Simulation summary

With r2SCAN, we obtain for BAl₂Sb₂As [P3m1] a cell volume (Z = 2) of 291.0 Å³. Calculations on InSnAsO₆ [P-31c] with r2SCAN+rVV10 yield a cell volume of 202.3 Å³ and a number of formula units Z of 2. With MACE-MPA-0 (machine-learned potential), we obtain for ordered Ga₀.₅In₀.₅CuO₂ [C2/m] a cell volume of 206.6 Å³, a number of atoms in the cell of 16 and a volume per atom of 12.91 Å³. Calculations on VWGe₄ [P4/mmm] with PET-OMat-S (machine-learned potential) yield a cell volume of 91.02 Å³, a number of atoms in the cell of 6 and a volume per atom of 15.17 Å³. With PBEsol, we obtain for Hg₅ZnS₂Te₄ [P3m1] (remark: doubtful) a cell volume (12 atoms) of 363.6 Å³. With r2SCAN, we obtain for Au₃PSe₄ [Pmn2₁] a cell volume (Z = 2) of 395.6 Å³ and a volume per atom of 24.72 Å³. Calculations on Pd₂CuSn₄ [R-3m] with BEEF-vdW yield a cell volume (hexagonal axes, Z = 3) of 466.5 Å³. Calculations on tongbaite (chrome carbide) with vdW-DF2 yield a cell volume (Z = 4) of 185.6 Å³ and a volume per atom of 9.280 Å³. With r2SCAN, we obtain for Pb₅C₄Ge [I-4] a cell volume (20 atoms) of 417.4 Å³. With HSE06, we obtain for SnPbS₂ [R-3m] a cell volume (hexagonal axes, 12 atoms) of 307.0 Å³. Calculations on TiCoGe [P-62m] with PBEsol yield a cell volume of 119.4 Å³ and a number of atoms in the cell of 9. With r2SCAN+U, we obtain for FeNbCl₆ [C2] a cell volume of 425.0 Å³ and a number of atoms in the cell of 16. Calculations on Ti₂Ge [I4/mmm] with PBEsol yield a cell volume (12 atoms) of 188.6 Å³ and a volume per atom of 15.72 Å³. With SOGGA, we obtain for CaPtCu₂ [R3m] a cell volume (hexagonal axes) of 221.3 Å³, a number of atoms in the cell of 12 and a volume per atom of 18.44 Å³. Calculations on perovskite cesium calcium fluoride with PET-MAD-S 1.6 (machine-learned potential) yield a cell volume of 92.15 Å³ and a number of atoms in the cell of 5. With r2SCAN, we obtain for Cs2KVF6 [Fm-3m] a cell volume (40 atoms) of 738.4 Å³. With CHGNet 0.3.0 (machine-learned potential), we obtain for Cd₄Se₃S [P-43m] a cell volume of 232.0 Å³, a number of formula units Z of 1 and a volume per atom of 29.00 Å³. With PBE, we obtain for Mg₃Nd₃Y₇Cr [P6₃/mmc] a cell volume of 843.6 Å³, a number of atoms in the cell of 28 and a volume per atom of 30.13 Å³. With PBEsol, we obtain for Ta₃V₂C₅ [C2/m] a cell volume of 203.9 Å³ and a number of atoms in the cell of 20. With PET-MAD-S 1.6 (machine-learned potential), we obtain for Al2GaB3N6 [P31m] a cell volume (12 atoms) of 99.87 Å³. With r2SCAN, we obtain for Ga2O [P21/c] a cell volume (Z = 24) of 1150 Å³. With PBE, we obtain for SrPd2As2 [I4/mmm] a cell volume of 204.3 Å³, a number of formula units Z of 2 and a volume per atom of 20.43 Å³. Calculations on NaInSTe [Cc] with WC yield a cell volume of 501.2 Å³ and a number of formula units Z of 4. With r2SCAN+U, we obtain for CaV₂(HPO₄)(PO₄)₂ [P2₁/c] a cell volume (Z = 4) of 828.4 Å³.